formula & symmetry & functional & result \\
\hline
ThCoGe & Cmcm & DFT-r2SCAN & field gradient Vzz (Th) -17.8 ×10²¹ V/m²; field gradient's asymmetry (Th) 0.32; quadrupole coupling size (Th) 1337 MHz; highest NQR line (Th) 393 MHz; field gradient Vzz (Co) 6.91 ×10²¹ V/m²; field gradient's asymmetry (Co) 0.14 \\
TiPt$_{2}$Cu & Pmmn & DFT-r2SCAN & field gradient Vzz (Ti) 1.84 ×10²¹ V/m²; field gradient's asymmetry (Ti) 0.45; quadrupole coupling size (Ti) 11.0 MHz; highest NQR line (Ti) 2.31 MHz; field gradient Vzz (Cu) 3.15 ×10²¹ V/m²; field gradient's asymmetry (Cu) 0.06 \\